Tl2MgSe2 (space group R-3m) by r2SCAN+rVV10 -> volume of the conventional unit cell (hexagonal axes, Z = 3) 411.4 Å³, volume per atom 27.43 Å³
PdSe2 (space group Pa-3) by DFT (PBE) -> volume of the conventional unit cell 246.5 Å³, number of formula units Z 4